r2SCAN+rVV10 gives trigonal CaBa2Te3 in P-3m1, no. 164 (at 600 K) a cubic anharmonicity of the forces at classical thermal amplitudes as a percentage of the harmonic term of 28, a 4ph percentage of the scattering rate of heat-carrying modes of 18 and an off-diagonal contribution to lattice thermal conductivity in percent of 8. DFT-r2SCAN predicts that monoclinic ordered MgHf0.5Zr0.5N2 in P2/m, no. 10 (at 600 K) has a cubic anharmonicity of the forces at classical thermal amplitudes as a percentage of the harmonic term of 15, a 4ph percentage of the scattering rate of heat-carrying modes of 12 and an off-diagonal contribution to lattice thermal conductivity in percent of 9. DFT-r2SCAN predicts that ruarsite (RuAsS) in P21/c (at 600 K) has a cubic anharmonicity of the forces at classical thermal amplitudes as a percentage of the harmonic term of 16, a 4ph percentage of the scattering rate of heat-carrying modes of 4 and an off-diagonal contribution to lattice thermal conductivity in percent of 1. DFT-r2SCAN gives Heusler CrRu2Ge (at 600 K) a cubic anharmonicity of the forces at classical thermal amplitudes as a percentage of the harmonic term of 16, a 4ph percentage of the scattering rate of heat-carrying modes of 19 and an off-diagonal contribution to lattice thermal conductivity in percent of 2. DFT-r2SCAN gives orthorhombic PdMg2O4 in Imma, no. 74 (at 300 K) a cubic anharmonicity of the forces at classical thermal amplitudes as a percentage of the harmonic term of 15, a 4ph percentage of the scattering rate of heat-carrying modes of 3 and an off-diagonal contribution to lattice thermal conductivity in percent of 1. r2SCAN+U predicts that trigonal TiMn2Sr3O9 in P-3m1, no. 164 (at 600 K) has a cubic anharmonicity of the forces at classical thermal amplitudes as a percentage of the harmonic term of 19, a 4ph percentage of the scattering rate of heat-carrying modes of 18 and an off-diagonal contribution to lattice thermal conductivity in percent of 27. DFT-r2SCAN predicts that Sm4Si2O7S3 in I41/amd (at 600 K) has a cubic anharmonicity of the forces at classical thermal amplitudes as a percentage of the harmonic term of 20, a 4ph percentage of the scattering rate of heat-carrying modes of 29 and an off-diagonal contribution to lattice thermal conductivity in percent of 59. DFT-r2SCAN predicts that cubic Ga5Bi3O12 in Ia-3d, no. 230 (at 300 K) has a cubic anharmonicity of the forces at classical thermal amplitudes as a percentage of the harmonic term of 15, a 4ph percentage of the scattering rate of heat-carrying modes of 17 and an off-diagonal contribution to lattice thermal conductivity in percent of 55. DFT-r2SCAN gives orthorhombic CuBaF4 in Cmc21, no. 36 (at 300 K) a cubic anharmonicity of the forces at classical thermal amplitudes as a percentage of the harmonic term of 22, a 4ph percentage of the scattering rate of heat-carrying modes of 12 and an off-diagonal contribution to lattice thermal conductivity in percent of 31. DFT-r2SCAN gives BaIn2O4 in Pnma (at 300 K) a cubic anharmonicity of the forces at classical thermal amplitudes as a percentage of the harmonic term of 17, a 4ph percentage of the scattering rate of heat-carrying modes of 4 and an off-diagonal contribution to lattice thermal conductivity in percent of 7. DFT-r2SCAN gives Ga3AlP4 in I-42m (at 600 K) a cubic anharmonicity of the forces at classical thermal amplitudes as a percentage of the harmonic term of 22, a 4ph percentage of the scattering rate of heat-carrying modes of 14 and an off-diagonal contribution to lattice thermal conductivity in percent of 1. DFT-r2SCAN gives wollastonite-1A (calcium metasilicate) (at 300 K) a cubic anharmonicity of the forces at classical thermal amplitudes as a percentage of the harmonic term of 14, a 4ph percentage of the scattering rate of heat-carrying modes of 9 and an off-diagonal contribution to lattice thermal conductivity in percent of 13. DFT-r2SCAN predicts that trigonal AlGeO3 in P-31m, no. 162 (at 600 K) has a cubic anharmonicity of the forces at classical thermal amplitudes as a percentage of the harmonic term of 18, a 4ph percentage of the scattering rate of heat-carrying modes of 4 and an off-diagonal contribution to lattice thermal conductivity in percent of 3. DFT-r2SCAN gives orthorhombic Mg2SnO4 (magnesium orthostannate) in Pbam, no. 55 (at 600 K) a cubic anharmonicity of the forces at classical thermal amplitudes as a percentage of the harmonic term of 21, a 4ph percentage of the scattering rate of heat-carrying modes of 12 and an off-diagonal contribution to lattice thermal conductivity in percent of 14. r2SCAN+rVV10 gives K2YbMgBi2 in P-4m2 (at 600 K) a cubic anharmonicity of the forces at classical thermal amplitudes as a percentage of the harmonic term of 30, a 4ph percentage of the scattering rate of heat-carrying modes of 14 and an off-diagonal contribution to lattice thermal conductivity in percent of 8. DFT-r2SCAN predicts that Sr2ScAlO5 in Ima2 (at 600 K) has a cubic anharmonicity of the forces at classical thermal amplitudes as a percentage of the harmonic term of 21, a 4ph percentage of the scattering rate of heat-carrying modes of 21 and an off-diagonal contribution to lattice thermal conductivity in percent of 44. DFT-r2SCAN predicts that Mn2GeS4 in Pnma (at 600 K) has a cubic anharmonicity of the forces at classical thermal amplitudes as a percentage of the harmonic term of 27, a 4ph percentage of the scattering rate of heat-carrying modes of 15 and an off-diagonal contribution to lattice thermal conductivity in percent of 27. DFT-r2SCAN predicts that orthorhombic BeCdSe2 in Pna21, no. 33 (at 600 K) has a cubic anharmonicity of the forces at classical thermal amplitudes as a percentage of the harmonic term of 28, a 4ph percentage of the scattering rate of heat-carrying modes of 16 and an off-diagonal contribution to lattice thermal conductivity in percent of 6. DFT-r2SCAN predicts that Y2TeO6 in P21/c (at 600 K) has a cubic anharmonicity of the forces at classical thermal amplitudes as a percentage of the harmonic term of 19, a 4ph percentage of the scattering rate of heat-carrying modes of 14 and an off-diagonal contribution to lattice thermal conductivity in percent of 21. r2SCAN+U gives rhombohedral HfMnMg2O6 in R3, no. 146 (at 300 K) a cubic anharmonicity of the forces at classical thermal amplitudes as a percentage of the harmonic term of 14, a 4ph percentage of the scattering rate of heat-carrying modes of 3 and an off-diagonal contribution to lattice thermal conductivity in percent of 3. DFT-r2SCAN gives Ce3CdAlS7 in P63 (at 600 K) a cubic anharmonicity of the forces at classical thermal amplitudes as a percentage of the harmonic term of 26, a 4ph percentage of the scattering rate of heat-carrying modes of 11 and an off-diagonal contribution to lattice thermal conductivity in percent of 38. DFT-r2SCAN predicts that monoclinic Hf2Te in C2/m, no. 12 (at 300 K) has a cubic anharmonicity of the forces at classical thermal amplitudes as a percentage of the harmonic term of 16, a 4ph percentage of the scattering rate of heat-carrying modes of 3 and an off-diagonal contribution to lattice thermal conductivity in percent of 3. DFT-r2SCAN predicts that Cu2ZnSiSe3S in Cm (at 300 K) has a cubic anharmonicity of the forces at classical thermal amplitudes as a percentage of the harmonic term of 21, a 4ph percentage of the scattering rate of heat-carrying modes of 11 and an off-diagonal contribution to lattice thermal conductivity in percent of 2. DFT-r2SCAN predicts that black sodalite (Al3Na4Si3O12) (at 300 K) has a cubic anharmonicity of the forces at classical thermal amplitudes as a percentage of the harmonic term of 15, a 4ph percentage of the scattering rate of heat-carrying modes of 12 and an off-diagonal contribution to lattice thermal conductivity in percent of 14.